Li₄PbMnO₆ (C2, monoclinic) | r2SCAN+U | electron mass (along b): 2.7 m_e | electron mass (at 17° from the normal to the ab plane): 3.1 m_e | electron mass (at 17° from a): 13 m_e
FrMg₄P₃ (P4/mmm, tetragonal) | r2SCAN+rVV10 | electron mass (in the ab plane): 0.34 m_e | electron mass (along c): 0.36 m_e
Cs₂AcPuS₄ (P2/m, monoclinic) | r2SCAN+rVV10 | electron mass (along b): 2.8 m_e | electron mass (at 15° from [101]): 18 m_e
ordered Cs₀.₅K₁.₅NaBi (P3m1, trigonal) | r2SCAN+rVV10 | electron mass (in the ab plane): 0.11 m_e | electron mass (along c): 0.16 m_e
Mn2NbTe3 (P21/m) | r2SCAN+rVV10 | electron mass (along b): 0.52 m_e | electron mass (along c): 4.6 m_e
Cs₂NbBr₅Cl (I4mm, tetragonal) | r2SCAN+rVV10 | electron mass (in the ab plane): 2.6 m_e | electron mass (along c): 1.5 m_e
LiV2F10·2H2O (P1) | r2SCAN+U+rVV10 | electron mass (at 7° from a): 35 m_e
Ba₃MgRhO₆ (R3̄c, rhombohedral) | DFT-r2SCAN | electron mass (in the ab plane): 6.2 m_e | electron mass (along c): 4.4 m_e
C₁₄H₁₂BrF₃O₂ (P2₁, monoclinic) | r2SCAN+rVV10 | electron mass (along b): 3.9 m_e | electron mass (at 3° from c): 6.7 m_e
HSCl7 (P-1) | r2SCAN+rVV10 | electron mass (at 3° from [1−10]): 0.97 m_e | electron mass (at 6° from [11−1]): 1.1 m_e | electron mass (at 13° from [111]): 1.8 m_e
TcCl₃ (technetium trichloride) (C2/m, monoclinic) | r2SCAN+rVV10 | electron mass (along a): 1.1 m_e | electron mass (along b): 5.8 m_e
Y6O5F8 (C222) | DFT-r2SCAN | electron mass (along b): 1.1 m_e | electron mass (along c): 1.4 m_e | electron mass (along a): 1.4 m_e
YCoW2O8 (P2) | r2SCAN+U | electron mass (at 22° from [101]): 4.5 m_e | electron mass (along b): 9.7 m_e | electron mass (at 14° from [10−1]): 11 m_e
CsPbVBr₆ (C2, monoclinic) | r2SCAN+U+rVV10 | electron mass (along b): 8.0 m_e | electron mass (at 3° from a): 21 m_e
LiW₆CCl₁₈ (P1, triclinic) | r2SCAN+U | electron mass (at 8° from [101]): 15 m_e | electron mass (at 12° from [110]): 26 m_e | electron mass (at 17° from [1−10]): 42 m_e
Cs₂NaSe₂ (C2/m, monoclinic) | r2SCAN+rVV10 | electron mass (at 17° from c): 0.54 m_e | electron mass (along b): 1.1 m_e | electron mass (at 17° from the normal to the bc plane): 3.3 m_e